Simulation summary

When thortveitite (Sc2Si2O7) is calculated with PET-OMat-S+D3(BJ) (machine-learned potential), the unit cell volume is 255.7 Å³ and the number of formula units Z is 2. When C14 Al2Zr is calculated with PET-OMAD-S (machine-learned potential), the volume of the conventional unit cell is 207.8 Å³, the number of atoms in the cell is 12 and the volume per atom is 17.32 Å³. When Sc3NiZn2 (P-3m1) is calculated with PBEsol, the volume of the conventional unit cell (6 atoms) is 102.2 Å³. We ran r2SCAN+U on MnPbLi4O6 (C2) and found that its volume of the unit cell (24 atoms) is 232.6 Å³ and its volume per atom is 9.690 Å³. We ran PET-OMat-S (machine-learned potential) on AuSnBi (Fddd) and found that its unit-cell volume (Z = 16) is 1246 Å³. We ran r2SCAN on CoLaSb2 (P4/nmm) and found that its cell volume (Z = 2) is 198.3 Å³. When hexagonal InYO3 (P63cm) is calculated with HSE06, the unit-cell volume (30 atoms) is 417.9 Å³. When AlScY (I4/mmm) is calculated with r2SCAN, the conventional cell volume is 306.2 Å³, the number of formula units Z is 4 and the volume per atom is 25.52 Å³.